* monoclinic Na₂TlOsBr₈ (space group P2/m): r²SCAN+rVV10 me* 0.79 m0